Cs2ThBr6 (space group Fm-3m) (on the lattice of Cs2ThI6) was studied in DFT (r2SCAN) (remark: doubtful), where its hole mass (harmonic mean over directions) equals 2.602 m_e.
BiTlS₂ (space group R3̄m, rhombohedral) (on the r2SCAN+rVV10 structure) was studied in hybrid DFT (HSE06), where its calculated band gap equals 0.83 eV. Experimentally, it has a band gap of 0.4 eV.